Calculated properties

AgNi2VS4 [P-42m], at 600 K by r2SCAN → cutoff frequency for 50% of the phonon heat transport in 100 nm grains 32 1/cm, cutoff frequency for 90% of the phonon heat transport in 100 nm grains 96 1/cm
Cr2 O4 Zn1 [Fd-3m, no. 227], T = 600 K by r2SCAN+U → cutoff frequency for 50% of the phonon heat transport in 100 nm grains 110 1/cm, cutoff frequency for 90% of the phonon heat transport in 100 nm grains 276 1/cm
Ca1 O6 Sn1 Te1 [P312, no. 149], T = 300 K by r2SCAN → cutoff frequency for 50% of the phonon heat transport in 100 nm grains 92 1/cm, cutoff frequency for 90% of the phonon heat transport in 100 nm grains 220 1/cm
O4 P1 Sm1 [P6_422, no. 181], T = 300 K by r2SCAN → cutoff frequency for 50% of the phonon heat transport in 100 nm grains 64 1/cm, cutoff frequency for 90% of the phonon heat transport in 100 nm grains 242 1/cm
Ba3 Ir1 O6 Y1 [R-3c, no. 167], T = 300 K by r2SCAN → cutoff frequency for 50% of the phonon heat transport in 100 nm grains 73 1/cm, cutoff frequency for 90% of the phonon heat transport in 100 nm grains 190 1/cm
Ba1 Si2 Sr3 [Pmc2_1, no. 26], T = 600 K by r2SCAN → cutoff frequency for 50% of the phonon heat transport in 100 nm grains 38 1/cm, cutoff frequency for 90% of the phonon heat transport in 100 nm grains 121 1/cm
Hg2OI [C2/c], at 300 K by r2SCAN+rVV10 → cutoff frequency for 50% of the phonon heat transport in 100 nm grains 42 1/cm, cutoff frequency for 90% of the phonon heat transport in 100 nm grains 183 1/cm
ZnFeTi(PO4)3 [R3c], at 300 K by r2SCAN+U → cutoff frequency for 50% of the phonon heat transport in 100 nm grains 71 1/cm, cutoff frequency for 90% of the phonon heat transport in 100 nm grains 293 1/cm
F6 Si1 Sn1 [C2/c, no. 15], T = 300 K by r2SCAN → cutoff frequency for 50% of the phonon heat transport in 100 nm grains 52 1/cm, cutoff frequency for 90% of the phonon heat transport in 100 nm grains 503 1/cm
C2 I1 La1 O6 [C2/c, no. 15], T = 300 K by r2SCAN → cutoff frequency for 50% of the phonon heat transport in 100 nm grains 55 1/cm
O4 P1 Yb1 [I4_1/a, no. 88], T = 300 K by r2SCAN → cutoff frequency for 50% of the phonon heat transport in 100 nm grains 87 1/cm, cutoff frequency for 90% of the phonon heat transport in 100 nm grains 328 1/cm
Bi1 Ga1 Se5 Sr2 [Cmc2_1, no. 36], T = 600 K by r2SCAN+rVV10 → cutoff frequency for 50% of the phonon heat transport in 100 nm grains 38 1/cm, cutoff frequency for 90% of the phonon heat transport in 100 nm grains 121 1/cm
In2 S2 Te2 Zn1 [P1, no. 1], T = 300 K by r2SCAN+rVV10 → cutoff frequency for 50% of the phonon heat transport in 100 nm grains 38 1/cm, cutoff frequency for 90% of the phonon heat transport in 100 nm grains 63 1/cm
o-YMnO3, T = 600 K by r2SCAN+U → cutoff frequency for 50% of the phonon heat transport in 100 nm grains 93 1/cm, cutoff frequency for 90% of the phonon heat transport in 100 nm grains 443 1/cm
ZnScInS4 [Imma], at 300 K by r2SCAN → cutoff frequency for 50% of the phonon heat transport in 100 nm grains 54 1/cm, cutoff frequency for 90% of the phonon heat transport in 100 nm grains 181 1/cm
Bi1 Cr1 O6 Sb1 [P4_2nm, no. 102], T = 600 K by r2SCAN+U → cutoff frequency for 50% of the phonon heat transport in 100 nm grains 76 1/cm, cutoff frequency for 90% of the phonon heat transport in 100 nm grains 221 1/cm